LuCo3 (space group R-3m) was studied in r2SCAN, where its spin contribution to the Lu magnetic moment equals 0.25 Bohr magnetons and its spin contribution to the Co magnetic moment equals 1.85 Bohr magnetons.